Computed values

MgAl2GeN4 (I-42m)
functional: DFT (PBEsol)
lowest optical phonon at the zone centre (negative if imaginary): 280.2 cm⁻¹
mean electronic relative permittivity: 4.864
mean linear thermal expansion coefficient at 300 K: 3.461 10⁻⁶/K
mean Grüneisen parameter at 300 K: 0.772
heat capacity at constant pressure at 300 K: 130.48 J/(mol K)
entropy at 298.15 K: 99.12 J/(mol K)

La3MgIn2 (P-3m1)
functional: r2SCAN meta-GGA
energy above hull: 28 meV/atom
cohesive energy: 3.54 eV/atom
states at Fermi level: 0.72 per eV per atom
unenhanced Sommerfeld coefficient: 10.20 mJ/(mol K²)
density: 5.96 g/cm³

Rh2ZrAl (I4/mmm)
functional: r2SCAN meta-GGA
energy above hull: 0.0 meV/atom
cohesive energy: 6.08 eV/atom
states at Fermi level: 0.29 per eV per atom
unenhanced Sommerfeld coefficient: 2.72 mJ/(mol K²)
density: 8.64 g/cm³

Sr2SeTe (R-3m, No. 166)
functional: DFT (PBEsol)
lowest optical phonon at the zone centre (negative if imaginary): 97.49 cm⁻¹
mean linear thermal expansion coefficient at 300 K: 14.83 10⁻⁶/K
thermal expansion coefficient across the c axis at 300 K: 15.41 10⁻⁶/K
thermal expansion coefficient along the c axis at 300 K: 13.67 10⁻⁶/K
mean Grüneisen parameter at 300 K: 1.446
heat capacity at constant pressure at 300 K: 99.36 J/(mol K)

Ba2SnSe2S2 (P2_1/m, No. 11)
functional: r2SCAN+rVV10
vibrational entropy (50 K): 53.9 J/(mol K)
vibrational entropy (100 K): 125.3 J/(mol K)
vibrational entropy (200 K): 224.0 J/(mol K)
vibrational entropy (298 K): 288.4 J/(mol K)
vibrational entropy (600 K): 407.4 J/(mol K)
vibrational entropy (1000 K): 495.6 J/(mol K)

Mn8O13F3 (P1, No. 1)
functional: r2SCAN+U
energy above hull: 63 meV/atom
states at Fermi level: 0.10 per eV per atom
unenhanced Sommerfeld coefficient: 5.5 mJ/(mol K²)
density: 4.98 g/cm³

Ni2RuRh (Cm)
functional: r2SCAN meta-GGA
energy above hull: 94 meV/atom
cohesive energy: 5.17 eV/atom
states at Fermi level: 1.02 per eV per atom
unenhanced Sommerfeld coefficient: 9.64 mJ/(mol K²)
density: 11.01 g/cm³

Sr2IrZn3 (Fmmm, No. 69)
functional: r2SCAN meta-GGA
energy above hull: 67 meV/atom
cohesive energy: 2.79 eV/atom
states at Fermi level: 0.60 per eV per atom
unenhanced Sommerfeld coefficient: 8.52 mJ/(mol K²)
density: 6.51 g/cm³
formation energy with spin-orbit coupling: -0.260 eV/atom

CaCo2BP (I4mm, No. 107), (100) facet, 3.6 Å thin film
functional: PBEsol+DMFT
electronic heat capacity coefficient γ: 22.125 mJ/(mol K²)

YZn2Al3 (C2/m, No. 12)
functional: r2SCAN meta-GGA
energy above hull: 110 meV/atom
cohesive energy: 3.25 eV/atom
states at Fermi level: 0.34 per eV per atom
unenhanced Sommerfeld coefficient: 4.80 mJ/(mol K²)
density: 4.67 g/cm³

CrMnFe6 (R-3m, No. 166)
functional: r2SCAN meta-GGA
energy above hull: 97 meV/atom
cohesive energy: 4.24 eV/atom
states at Fermi level: 0.78 per eV per atom
unenhanced Sommerfeld coefficient: 14.72 mJ/(mol K²)
density: 7.58 g/cm³

NbCuSi (Pnma), element: Cu
functional: r2SCAN, harmonic
ratio of the lowest phonon gap's upper edge to its lower (1 if there is no gap) by r2SCAN: 1.46
zero-point energy by r2SCAN: 44.6 meV per atom
vibrational entropy at 298 K by r2SCAN: 75.9 J/(mol K)
mean frequency of Cu's vibrations by r2SCAN: 184 cm⁻¹
mean force constant of Cu by r2SCAN: 144 N/m
root-mean-square displacement of Cu along one axis at 0 K by r2SCAN: 0.0404 Å

infinite-layer CaCuO2
functional: r2SCAN meta-GGA
vibrational entropy (50 K): 3.2 J/(mol K)
vibrational entropy (100 K): 18.8 J/(mol K)
vibrational entropy (200 K): 56.0 J/(mol K)
vibrational entropy (298 K): 86.4 J/(mol K)
vibrational entropy (600 K): 149.6 J/(mol K)
vibrational entropy (1000 K): 198.8 J/(mol K)

α-triphosphorus pentanitride (P3N5) (C2/c, No. 15)
functional: r2SCAN meta-GGA
vibrational entropy (50 K): 4.0 J/(mol K)
vibrational entropy (100 K): 16.8 J/(mol K)
vibrational entropy (200 K): 52.8 J/(mol K)
vibrational entropy (298 K): 89.6 J/(mol K)
vibrational entropy (600 K): 183.2 J/(mol K)
vibrational entropy (1000 K): 271.2 J/(mol K)

Ca2CuGa6 (P-3m1)
functional: r2SCAN meta-GGA
energy above hull: 81 meV/atom
cohesive energy: 3.17 eV/atom
states at Fermi level: 0.40 per eV per atom
unenhanced Sommerfeld coefficient: 8.46 mJ/(mol K²)
density: 5.52 g/cm³

CaH2 (calcium hydride) (Fm-3m, No. 225)
functional: r2SCAN meta-GGA
lowest optical phonon at the zone centre (negative if imaginary): 687.1 cm⁻¹
mean linear thermal expansion coefficient at 300 K: 13.29 10⁻⁶/K
mean Grüneisen parameter at 300 K: 1.149
heat capacity at constant pressure at 300 K: 38.64 J/(mol K)
entropy at 298.15 K: 35.46 J/(mol K)
lab value: CaH2 (Pnma): heat capacity 41 J/(mol K) (single crystal, 298 K), standard entropy 41.4 J/(mol K) (single crystal, 298 K)